First-principles data

MoSe2/TeO2 heterobilayer / r²SCAN+rVV10 with HSE06 band edges (remark: this method failed a lab check: barrier for holes) / ΔE_v (bottom layer relative to the top layer): -1.031 eV
LaOCl/GeSe heterobilayer / r²SCAN+rVV10 with HSE06 band edges (remark: this method failed a lab check: barrier for holes) / ΔE_v (bottom layer relative to the top layer): 3.09 eV
PtSeS on MoSeS / r²SCAN+rVV10 with HSE06 band edges (remark: this method failed a lab check: barrier for holes) / ΔE_v (bottom layer relative to the top layer): 0.394 eV